Computed values

Compound  Symmetry  Functional  Remark  Result
As$_4$HgMgSi$_2$  I-4, tetragonal  DFT (r2SCAN)  -  conventional cell volume 378.7 Å³; number of formula units Z 2; volume per atom 23.67 Å³
CPZr$_2$  P6$_3$/mmc, hexagonal  DFT (r2SCAN)  -  unit-cell volume 126.7 Å³; number of atoms in the cell 8
GaS$_3$Tm  Ama2, orthorhombic  r²SCAN+rVV10  -  unit-cell volume (20 atoms) 492.4 Å³
Al$_2$Ni$_7$Si$_2$  P-6m2, hexagonal  MACE-MPA-0 (machine-learned potential)  -  conventional cell volume (11 atoms) 132.4 Å³; volume per atom 12.04 Å³
AsCrMnRu  F-43m, cubic  PET-OMat-S (machine-learned potential)  -  unit-cell volume 207.1 Å³; number of formula units Z 4; volume per atom 12.94 Å³
Pt$_2$Ta$_3$  Fmmm, orthorhombic  hybrid DFT (HSE06)  -  unit cell volume (Z = 4) 338.2 Å³; volume per atom 16.91 Å³
Al$_2$CuTi  P4/mmm, tetragonal  EAM (force field)  doubtful: it relaxed to a cell whose proportions differ from the given one's by over 8%  unit cell volume (Z = 1) 63.25 Å³
AuCuIn2Te4  I-42m  B3LYP  -  unit cell volume 539.2 Å³; number of atoms in the cell 16